[r²SCAN] ordered Ta0.5Nb0.5VNi in Amm2: magnitude of the Nb quadrupole coupling constant = 6.17 MHz, highest nuclear quadrupole resonance frequency of niobium = 0.978 MHz
[r²SCAN] ZrAu2Zn in Pmmn: magnitude of the Zn quadrupole coupling constant = 2.00 MHz, highest nuclear quadrupole resonance frequency of zinc = 0.600 MHz
[r²SCAN] Pd2Pt3B2 in C2/m: magnitude of the B quadrupole coupling constant = 0.553 MHz, highest nuclear quadrupole resonance frequency of boron = 0.280 MHz
[r²SCAN] PdPtGe2 in P-3m1: magnitude of the Ge quadrupole coupling constant = 16.8 MHz, highest nuclear quadrupole resonance frequency of germanium = 2.80 MHz
[r²SCAN] VCrRhIr in Pmmm: magnitude of the Cr quadrupole coupling constant = 5.48 MHz, highest nuclear quadrupole resonance frequency of chromium = 2.88 MHz, rhodium electric field gradient (Vzz) = 4.88 ×10²¹ V/m², Rh-site field-gradient asymmetry parameter = 0.10
[r²SCAN] Pd3Au3In in R-3m: magnitude of the In quadrupole coupling constant = 337 MHz, highest nuclear quadrupole resonance frequency of indium = 56.2 MHz
[r²SCAN] Ni5InAs in P4/mmm: magnitude of the As quadrupole coupling constant = 28.2 MHz, highest nuclear quadrupole resonance frequency of arsenic = 14.1 MHz
[r²SCAN+rVV10] BaHfZnAs3 in P21/m: magnitude of the Hf quadrupole coupling constant = 690 MHz, highest nuclear quadrupole resonance frequency of hafnium = 143 MHz, zinc electric field gradient (Vzz) = 1.69 ×10²¹ V/m², Zn-site field-gradient asymmetry parameter = 0.66, magnitude of the Zn quadrupole coupling constant = 4.97 MHz, highest nuclear quadrupole resonance frequency of zinc = 1.39 MHz
[r²SCAN+rVV10] C14H16N2O8Zn in P-1: magnitude of the Zn quadrupole coupling constant = 13.0 MHz, highest nuclear quadrupole resonance frequency of zinc = 3.74 MHz
[r²SCAN] MgRu2As2 in I4/mmm: magnitude of the Ru quadrupole coupling constant = 8.45 MHz, highest nuclear quadrupole resonance frequency of ruthenium = 2.54 MHz, arsenic electric field gradient (Vzz) = 5.20 ×10²¹ V/m², As-site field-gradient asymmetry parameter = 0.00, magnitude of the As quadrupole coupling constant = 39.1 MHz, highest nuclear quadrupole resonance frequency of arsenic = 19.6 MHz
[r²SCAN] MnCoP2 in Pmn2_1: magnitude of the Co quadrupole coupling constant = 7.23 MHz, highest nuclear quadrupole resonance frequency of cobalt = 1.54 MHz
[r²SCAN+U] GdCrSO6 in P-31c: magnitude of the Cr quadrupole coupling constant = 8.81 MHz, highest nuclear quadrupole resonance frequency of chromium = 4.40 MHz, sulfur electric field gradient (Vzz) = 0.56 ×10²¹ V/m², S-site field-gradient asymmetry parameter = 0.08, magnitude of the S quadrupole coupling constant = 0.948 MHz, highest nuclear quadrupole resonance frequency of sulfur = 0.474 MHz
[r²SCAN] NiSbSe in Pmn21: magnitude of the Sb quadrupole coupling constant = 372 MHz, highest nuclear quadrupole resonance frequency of antimony = 111 MHz, selenium electric field gradient (Vzz) = -12.9 ×10²¹ V/m², Se-site field-gradient asymmetry parameter = 0.93
[r²SCAN+U] MgMnSbO6 in P-31c: magnitude of the Mn quadrupole coupling constant = 9.54 MHz, highest nuclear quadrupole resonance frequency of manganese = 2.86 MHz, antimony electric field gradient (Vzz) = 6.45 ×10²¹ V/m², Sb-site field-gradient asymmetry parameter = 0.00, magnitude of the Sb quadrupole coupling constant = 84.7 MHz, highest nuclear quadrupole resonance frequency of antimony = 25.4 MHz
[r²SCAN] Cs2Ni3S4 in Fmmm: magnitude of the S quadrupole coupling constant = 3.30 MHz, highest nuclear quadrupole resonance frequency of sulfur = 1.66 MHz
[r²SCAN+U] dwornikite (NiSO4·H2O): magnitude of the H quadrupole coupling constant = 0.208 MHz, highest nuclear quadrupole resonance frequency of hydrogen = 0.159 MHz, sulfur electric field gradient (Vzz) = -1.32 ×10²¹ V/m², S-site field-gradient asymmetry parameter = 0.93, magnitude of the S quadrupole coupling constant = 2.21 MHz, highest nuclear quadrupole resonance frequency of sulfur = 1.26 MHz
[r²SCAN] Ni2IrPdSi2 in P4mm: magnitude of the Pd quadrupole coupling constant = 77.9 MHz, highest nuclear quadrupole resonance frequency of palladium = 23.4 MHz
[r²SCAN] HfMn6GaGe5 in P6mm: magnitude of the Ga quadrupole coupling constant = 4.90 MHz, highest nuclear quadrupole resonance frequency of gallium = 2.45 MHz
[r²SCAN+rVV10] C9H12N6OS in P-1: magnitude of the S quadrupole coupling constant = 38.6 MHz, highest nuclear quadrupole resonance frequency of sulfur = 21.1 MHz
[r²SCAN] K2LaCdF8 in Pmmm: magnitude of the La quadrupole coupling constant = 36.9 MHz, highest nuclear quadrupole resonance frequency of lanthanum = 7.10 MHz, cadmium electric field gradient (Vzz) = -5.99 ×10²¹ V/m², Cd-site field-gradient asymmetry parameter = 0.56
[r²SCAN] TaNbAu2 in Pmma: magnitude of the Nb quadrupole coupling constant = 11.6 MHz, highest nuclear quadrupole resonance frequency of niobium = 1.93 MHz
[r²SCAN] La2Cu15Al2 in R-3m: magnitude of the Al quadrupole coupling constant = 3.31 MHz, highest nuclear quadrupole resonance frequency of aluminum = 0.994 MHz
[r²SCAN] La2CuN2F2 in I4/mmm: magnitude of the Cu quadrupole coupling constant = 32.9 MHz, highest nuclear quadrupole resonance frequency of copper = 16.4 MHz, nitrogen electric field gradient (Vzz) = 6.42 ×10²¹ V/m², N-site field-gradient asymmetry parameter = 0.43, magnitude of the N quadrupole coupling constant = 3.17 MHz, highest nuclear quadrupole resonance frequency of nitrogen = 2.72 MHz
[r²SCAN] Rb2Sr(SeO3)2 in R-3m: magnitude of the O quadrupole coupling constant = 8.39 MHz, highest nuclear quadrupole resonance frequency of oxygen = 2.51 MHz
[r²SCAN] LaLuNi2Si4 in Amm2: magnitude of the Lu quadrupole coupling constant = 407 MHz, highest nuclear quadrupole resonance frequency of lutetium = 85.5 MHz
[r²SCAN] Sc3NiPd2Sn3 in P-62m: magnitude of the Ni quadrupole coupling constant = 12.7 MHz, highest nuclear quadrupole resonance frequency of nickel = 6.37 MHz, palladium electric field gradient (Vzz) = 6.15 ×10²¹ V/m², Pd-site field-gradient asymmetry parameter = 0.00, magnitude of the Pd quadrupole coupling constant = 98.2 MHz, highest nuclear quadrupole resonance frequency of palladium = 29.5 MHz
[r²SCAN] VMoC in P3m1: magnitude of the Mo quadrupole coupling constant = 1.61 MHz, highest nuclear quadrupole resonance frequency of molybdenum = 0.482 MHz, carbon electric field gradient (Vzz) = -0.06 ×10²¹ V/m², C-site field-gradient asymmetry parameter = 0.00
[r²SCAN+U] Na3GaCr2O6 in C2/m: magnitude of the Cr quadrupole coupling constant = 2.76 MHz, highest nuclear quadrupole resonance frequency of chromium = 1.38 MHz
[r²SCAN] ZrMoP in P-62m: magnitude of the Mo quadrupole coupling constant = 2.35 MHz, highest nuclear quadrupole resonance frequency of molybdenum = 0.704 MHz
[r²SCAN] MgInAlF6 in P312: magnitude of the In quadrupole coupling constant = 58.9 MHz, highest nuclear quadrupole resonance frequency of indium = 9.82 MHz, aluminum electric field gradient (Vzz) = 0.20 ×10²¹ V/m², Al-site field-gradient asymmetry parameter = 0.00, magnitude of the Al quadrupole coupling constant = 0.716 MHz, highest nuclear quadrupole resonance frequency of aluminum = 0.215 MHz
[r²SCAN+rVV10] lanthanum monoxide (LaO) in I-43m: magnitude of the O quadrupole coupling constant = 1.26 MHz, highest nuclear quadrupole resonance frequency of oxygen = 0.378 MHz
[r²SCAN] SrNi3Ge2 in P63/mmc: magnitude of the Ge quadrupole coupling constant = 8.21 MHz, highest nuclear quadrupole resonance frequency of germanium = 1.37 MHz